Calculated properties

| Formula | Symmetry | Functional | Remark | Result |
|---|---|---|---|---|
| NaAlGe | P4/nmm, no. 129 | DFT-r2SCAN | - | unit cell volume (6 atoms) 125.9 Å³ |
| Fe₅SiSb₂ | I4/mcm, no. 140 | DFT-r2SCAN | - | volume of the unit cell 451.8 Å³; number of formula units Z 4 |
| GeCl₃ | R-3, no. 148 | rVV10 | - | cell volume V (hexagonal axes) 707.5 Å³; number of atoms in the cell 24; volume per atom 29.48 Å³ |
| TaNiP | Pnma, no. 62 | PET-OMat-S (machine-learned potential) | - | unit cell volume (Z = 4) 155.8 Å³ |
| Pb2Si3Ge5 | Imm2 | DFT (LDA) | - | cell volume 471.0 Å³; number of formula units Z 2; volume per atom 23.55 Å³ |
| β-trilithium phosphate | Pmn2₁, no. 31 | DFT-PBEsol | - | unit-cell volume (Z = 2) 154.4 Å³ |
| Ni₂AuIn | F-43m, no. 216 | DFT (LDA) | - | unit-cell volume (Z = 4) 225.0 Å³; volume per atom 14.06 Å³ |
| W₃B₂C | Cmcm, no. 63 | r2SCAN+D4 | - | volume of the unit cell 250.8 Å³; number of formula units Z 4 |
| Al₂Ga₂P₃As | Cm, no. 8 | DFT (LDA) | - | volume of the conventional unit cell 330.0 Å³; number of formula units Z 2 |
| Cs₂AgTaS₄ | Fddd, no. 70 | HSEsol | - | unit cell volume 2017 Å³; number of formula units Z 8; volume per atom 31.52 Å³ |
| MgHg₄STe₄ | Imm2, no. 44 | optPBE-vdW | - | unit cell volume (20 atoms) 686.9 Å³ |
| MnGeP2 | I-42d | DFT-r2SCAN | - | volume of the conventional unit cell 329.3 Å³; number of atoms in the cell 16 |
| Na₂TaVS₄ | P-6m2, no. 187 | DFT-HSE06 | - | cell volume (8 atoms) 134.4 Å³; volume per atom 16.80 Å³ |
| BaAu₂TiTe₄ | I222, no. 23 | PET-MAD-S 1.6 (machine-learned potential) | doubtful: it relaxed to a cell whose proportions differ from the given one's by over 8% | conventional cell volume 528.3 Å³; number of atoms in the cell 16 |
| niobia | Pbam, no. 55 | MACE-MPA-0 (machine-learned potential) | - | volume of the unit cell (14 atoms) 248.1 Å³; volume per atom 17.72 Å³ |
| BaPd₄In₆ | P-6m2, no. 187 | DFT-r2SCAN | - | volume of the unit cell 238.1 Å³; number of atoms in the cell 11; volume per atom 21.65 Å³ |
| Pb₂Ge₂STe₃ | R3m, no. 160 | r2SCAN+rVV10 | - | unit cell volume (hexagonal axes, 24 atoms) 690.4 Å³ |
| zirconium tritelluride | P4/nmm, no. 129 | DFT-r2SCAN | - | unit cell volume (8 atoms) 237.0 Å³ |
| Mg₃Cd₂Se₅ | R-3m, no. 166 | DFT-r2SCAN | - | conventional cell volume (hexagonal axes) 646.4 Å³; number of formula units Z 3 |
| Al₇P₂As₃Sb₂ | R3m, no. 160 | r2SCAN+rVV10 | - | unit cell volume (hexagonal axes, 42 atoms) 998.7 Å³ |
| CoTe₂I | P-1, no. 2 | r2SCAN+rVV10 | - | cell volume 209.1 Å³; number of atoms in the cell 8 |
| AgCuPSe₄ | I-4, no. 82 | r2SCAN+rVV10 | - | volume of the conventional unit cell (Z = 2) 340.3 Å³ |
| Lu₂Tl₂SSe₃ | P3m1, no. 156 | DFT (LDA) | - | unit cell volume 199.6 Å³; number of atoms in the cell 8 |
| CdZnSe2 | P3m1 | DFT-PBE | - | unit cell volume 106.6 Å³; number of formula units Z 1; volume per atom 26.65 Å³ |
| Cu₂CdTiSe₄ | Pmn2₁, no. 31 | HSEsol | - | unit-cell volume (Z = 2) 365.0 Å³ |
| Cs₅AgO₂Te | P4/mmm, no. 123 | DFT-PBEsol | - | unit cell volume 340.3 Å³; number of formula units Z 1; volume per atom 37.81 Å³ |
| VN | P63/mmc | DFT-r2SCAN | - | unit-cell volume 35.28 Å³; number of atoms in the cell 4 |
| CdCu | P4/mmm | SevenNet-l3i5 (machine-learned potential) | - | cell volume 32.90 Å³; number of formula units Z 1; volume per atom 16.45 Å³ |
| LiYS₂ | I4₁/amd, no. 141 | PET-MAD-S 1.6+D3(BJ) (machine-learned potential) | - | unit-cell volume (Z = 4) 323.6 Å³ |
| BaZnSe₂ | I-42d, no. 122 | DFT-r2SCAN | - | conventional cell volume (Z = 4) 451.0 Å³ |
| FrMn₂P₆O₁₈ | C2/m, no. 12 | r2SCAN+U | - | volume of the unit cell (Z = 2) 797.0 Å³ |
| Li2WO3(TeO3) | R3 | DFT-r2SCAN | - | unit cell volume (hexagonal axes) 365.4 Å³; number of formula units Z 3 |